Simulation summary

With r²SCAN + spin-orbit coupling, we obtain for Sr$_{4}$N$_{2}$S in Cmcm, orthorhombic a valence spin splitting of 0.00 meV, a valence spin splitting coefficient α of 0.00 eV Å, a conduction spin splitting of 0.00 meV and a conduction spin splitting coefficient α of 0.00 eV Å.

With r2SCAN, we obtain for BaSrSi in F-43m an energy above hull of 54 meV/atom, a cohesive energy of 3.25 eV/atom and a density of 3.49 g/cm³.

With r²SCAN+rVV10, we obtain for PuSrO$_{2}$I in P2$_{1}$/m, monoclinic an energy above hull of 30 meV/atom, a cohesive energy of 5.46 eV/atom, a density of 6.72 g/cm³ and a formation energy with spin-orbit coupling of -2.883 eV/atom.

With r²SCAN+U, we obtain for MnMg$_{2}$F$_{6}$ in P4$_{2}$/mnm, tetragonal an energy above hull of 7 meV/atom and a density of 3.46 g/cm³.

With r²SCAN with HSE06 band edges, we obtain for a native O interstitial in TiHf$_{3}$O$_{8}$ in I$\bar{4}$2m, tetragonal (in the growth that favours it most) a formation energy with Fermi level in mid gap of 2.56 eV.

Calculations on the (11-1) surface of Ti4CN in P21/c (ending in Ti over Ti2CN) with r2SCAN yield a tensile surface stress averaged over directions of 1.4 N/m.

With r2SCAN, we obtain for GaSc$_{4}$GeN in Cmcm, orthorhombic an interband ε2 (0.5 eV) of 13, an interband ε2 (0.75 eV) of 27, an interband ε2 (1 eV) of 29, an interband ε2 (1.25 eV) of 25, an interband ε2 (1.5 eV) of 28 and an interband ε2 (2 eV) of 14.

Calculations on ZnSr$_{2}$BaSi$_{2}$O$_{8}$ in P$\bar{3}$m1, trigonal (-2.25% biaxial strain in the (11-20) plane) with HSE06+BSE yield a refractive index at 589 nm with excitons of 1.908.

Calculations on Cr$_{4}$NbTi in F$\bar{4}$3m, cubic with r2SCAN yield a lowest optical phonon at the zone centre (negative if imaginary) of 210.4 cm⁻¹.

Calculations on rutile TiO2 in P42/mnm (+5.4% shear strain between [110] and [001]) with r2SCAN (remark: doubtful: two programs disagree under PBEsol) yield a lowest optical phonon at the zone centre (negative if imaginary) of -101.3 cm⁻¹.

With r²SCAN+U, we obtain for Li$_{2}$VO$_{8}$P$_{2}$ in P2$_{1}$/c, monoclinic an elastic constant (C46) of -5.9 GPa.

Calculations on NiMg$_{4}$O$_{5}$ in Ama2, orthorhombic with r²SCAN+U yield a bulk modulus of 161 GPa.

With r²SCAN with HSE06 band edges, we obtain for a vanadium vacancy in m-VLaO$_{4}$ a transition level above valence band (-2/-3) of 3.05 eV, a transition level below conduction band (-2/-3) of 2.10 eV, a transition level above valence band (-3/-5) of 3.44 eV and a transition level below conduction band (-3/-5) of 1.71 eV.

Calculations on SnCoAu$_{2}$ in P4/mmm, tetragonal with PBEsol+DMFT yield a largest lasting moment of a d shell in the paramagnet of 1.572 μB and a largest instantaneous moment of a d shell of 1.805 μB.

Calculations on Hf$_{2}$N$_{2}$S in P6$_{3}$/mmc, hexagonal with r2SCAN yield a mean phonon frequency (Hf) of 154 cm-1, a mean phonon frequency (N) of 564 cm-1 and a mean phonon frequency (S) of 259 cm-1.

With r2SCAN, we obtain for Co$_{6}$Sc$_{3}$Si$_{2}$ in Im$\bar{3}$m, cubic a field gradient Vzz (Sc) of 1.56 ×10²¹ V/m², a field gradient's asymmetry (Sc) of 0.00, a quadrupole coupling size (Sc) of 8.32 MHz, a highest NQR line (Sc) of 1.78 MHz, a field gradient Vzz (Co) of 1.78 ×10²¹ V/m² and a field gradient's asymmetry (Co) of 0.91.

With r²SCAN+rVV10, we obtain for cubic LiI(100)/InSe(0001) (P$\bar{6}$m2) a work of separation of 0.189 J/m², a shortest distance across of 3.75 Å and an interface dipole of -0.124 eV.

Calculations on Rb2CaSn2Se4 in C2/m with PET-OMat-S (machine-learned potential) yield a shear modulus (Hill average) of 9.10 GPa, a Young's modulus (Hill average) of 23.68 GPa, a Poisson's ratio (Hill average) of 0.301, a longitudinal speed of sound in a polycrystal of 2.750 km/s, a transverse speed of sound in a polycrystal of 1.468 km/s and an elastic Debye temperature of 151.6 K.

Calculations on MgNaAs in P4/nmm, tetragonal with r²SCAN + spin-orbit coupling yield a undoped Seebeck coefficient (900 K) of -616 μV/K.

With r²SCAN+rVV10, we obtain for GaMg$_{2}$AgTe$_{4}$ in I$\bar{4}$2m, tetragonal a field gradient Vzz (Ag) of 3.09 ×10²¹ V/m², a field gradient's asymmetry (Ag) of 0.00, a field gradient Vzz (Mg) of 0.00 ×10²¹ V/m², a field gradient Vzz (Ga) of -0.112 ×10²¹ V/m², a field gradient's asymmetry (Ga) of 0.00 and a quadrupole coupling size (Ga) of 0.461 MHz.

With HSE06, we obtain for C$_{17}$H$_{15}$N$_{3}$O$_{3}$ in Cc, monoclinic a calculated band gap of 3.07 eV.

Calculations on RbPS3 in Immm with LDA yield a calculated smallest direct gap of 1.722 eV.

Calculations on AgSr2LaSe4 in P2/m with HISS yield a lowest optical phonon at the zone centre (negative if imaginary) of -25.89 cm⁻¹.

With r2SCAN, we obtain for Ga$_{3}$Ni$_{4}$Ta in R$\bar{3}$m, rhombohedral an interband ε2 (0.5 eV) of 46, an interband ε2 (0.75 eV) of 36, an interband ε2 (1 eV) of 22, an interband ε2 (1.25 eV) of 19, an interband ε2 (1.5 eV) of 20 and an interband ε2 (2 eV) of 17.

With r²SCAN+rVV10, we obtain for I4/mmm Sm2O2Te(101) on Fd-3m Si(111) a shortest distance across of 1.71 Å.

With r²SCAN+rVV10, we obtain for SnZnN$_{2}$ in P$\bar{4}$m2, tetragonal (temperature: 300) a lattice thermal conductivity along c at 300 K by the Boltzmann equation in r2SCAN of 57.49 W/(m K) and a rise in the lattice thermal conductivity in r2SCAN with dispersion forces at 300 K with one isotope of each element of 21.0 %.

Calculations on Ga$_{3}$Ni in Pnma, orthorhombic with r2SCAN yield an energy of formation of -0.21 eV/atom.

Calculations on NbZrGe$_{2}$Sb$_{2}$ in P4mm, tetragonal with r2SCAN yield an elastic constant (C11) of 206 GPa, an elastic constant (C12) of 71.8 GPa, an elastic constant (C13) of 63.9 GPa, an elastic constant (C33) of 243 GPa, an elastic constant (C44) of 83.9 GPa and an elastic constant (C66) of 111 GPa.

Calculations on SrH$_{2}$PbO$_{2}$BrCl in Cm, monoclinic (+2% uniaxial strain along [100]) with r²SCANh yield a calculated smallest direct gap of 4.407 eV.

Calculations on MnBaSbF in P4/nmm, tetragonal with r²SCAN+rVV10 yield an elongation of the equilibrium shape of 1, a flatness of the equilibrium shape of 1.11, a share of the equilibrium shape on its main form of face of 40 %, a mean surface energy of the equilibrium shape of 0.81 J/m², a formation energy of a 5 nm particle of -1.946 eV per atom and a sphericity of the equilibrium shape of 0.94.

With PBEsol, we obtain for GaCd$_{2}$CuSe$_{4}$ in I$\bar{4}$, tetragonal (-1.2% biaxial strain in the (110) plane) a lowest optical phonon at the zone centre (negative if imaginary) of 44.27 cm⁻¹.

With PET-OMat-S (machine-learned potential), we obtain for RuFeK$_{2}$S$_{6}$ in R3m, rhombohedral a transverse speed of sound in a polycrystal of 1.868 km/s and an elastic Debye temperature of 217.9 K.